Calculated properties

r2SCAN predicts that La3Os2O10 (No. 12) has an avg. Bader vol. (La) of 17.8 Å^3, an avg. Bader vol. (Os) of 9.9 Å^3 and an avg. Bader vol. (O) of 12.5 Å^3.